DFT-PBEsol gives Pb7S4Se3 in R-3m, #166 a cell volume V (hexagonal axes, Z = 3) of 1124 Å³ and a volume per atom of 26.75 Å³.
HSE06+D3 predicts that tin(IV) fluoride (SnF4) in I4/mmm, #139 has a unit cell volume of 131.7 Å³ and a number of atoms in the cell of 10.
DFT-PBE gives Ru4GeV in P-6, #174 a unit cell volume of 263.0 Å³ and a number of atoms in the cell of 18.
DFT (r2SCAN) gives LaCoZn2 in R3m, #160 a volume of the conventional unit cell (hexagonal axes) of 238.2 Å³, a number of formula units Z of 3 and a volume per atom of 19.85 Å³.
DFT-PBEsol predicts that MgTi2Sn in P4/mmm, #123 has a unit cell volume of 72.70 Å³, a number of atoms in the cell of 4 and a volume per atom of 18.18 Å³.
DFT (r2SCAN) gives Ca2AgCuAs2 in P-6m2, #187 a volume of the unit cell of 127.5 Å³ and a number of formula units Z of 1.
r2SCAN+rVV10 predicts that BiCoS in P213, #198 has a unit cell volume (12 atoms) of 208.6 Å³.
r2SCAN+rVV10 predicts that K2MgSiS4 in I-42m, #121 has a cell volume V (16 atoms) of 366.4 Å³ and a volume per atom of 22.90 Å³.
r2SCAN+SOC predicts that CaYZn4 in Immm, #71 has a unit cell volume (Z = 2) of 246.5 Å³.
WC gives Ba2Al2O5 in P4/mmm, #123 a conventional cell volume (9 atoms) of 119.8 Å³.
DFT (r2SCAN) gives Pt2Ni2CoRu3 in I4mm, #107 a cell volume V of 208.0 Å³, a number of formula units Z of 2 and a volume per atom of 13.00 Å³.
r2SCAN+rVV10 predicts that Rb2SbBr5 in I4mm has a volume of the conventional unit cell of 583.7 Å³, a number of atoms in the cell of 16 and a volume per atom of 36.48 Å³.
DFT (r2SCAN) predicts that LiBa2ReN4 in P21/m, #11 has a unit cell volume of 276.5 Å³ and a number of formula units Z of 2.
DFT (r2SCAN) gives Ir2In5 in C2/c, #15 a volume of the conventional unit cell (28 atoms) of 578.8 Å³ and a volume per atom of 20.67 Å³.
DFT (r2SCAN) predicts that potassium hexafluororuthenate(V) (KRuF6) in R-3, #148 has a unit cell volume (hexagonal axes) of 347.3 Å³ and a number of formula units Z of 3.
DFT (r2SCAN) predicts that Th3Mo2Os5 in R-3m, #166 has a cell volume V (hexagonal axes, 60 atoms) of 1125 Å³.
hybrid DFT (HSE06) gives Sn2GeO6 in P321, #150 a volume of the unit cell (Z = 3) of 294.8 Å³.
DFT-PBEsol gives Ba2Ca2SiGeO8 in Pm, #6 a cell volume V of 215.2 Å³ and a number of formula units Z of 1.
r2SCAN+rVV10 predicts that LaLuAl2O6 in Pmn21, #31 has a unit cell volume of 208.4 Å³ and a number of formula units Z of 2.
hybrid DFT (HSE06) predicts that Y4RuNi in I422, #97 has a cell volume (Z = 2) of 290.1 Å³ and a volume per atom of 24.18 Å³.
DFT (r2SCAN) gives AgZn in Cmcm a unit-cell volume of 125.0 Å³ and a number of atoms in the cell of 8.
DFT-PBEsol predicts that CsMg4As3 in P4/mmm, #123 has a volume of the unit cell (Z = 1) of 211.5 Å³ and a volume per atom of 26.44 Å³.
DFT-PBE gives Sc5InN6 in C2/m, #12 a conventional cell volume of 281.5 Å³, a number of atoms in the cell of 24 and a volume per atom of 11.73 Å³.
HSE03 predicts that TiZnCd2 in P4/mmm has a unit cell volume (Z = 1) of 73.15 Å³.